r²SCAN run on RhPt₂Au (space group R-3m) finished: μ_Rh = 1.26 μB, μ_Pt = 0.39 μB
r2SCAN + SOC run on C10H8AgClN2 (space group C2/c) finished: ratio of electrical conductivity to relaxation time at 900 K without doping = 0.00080 ×10¹⁸ per Ω m s